pyrite-type osmium ditelluride | HSE06 | computed minimum direct energy gap 0.55 eV | bandgap calculated with spin–orbit coupling (SOC) 0.33 eV | computed Eg^dir (with SOC) 0.33 eV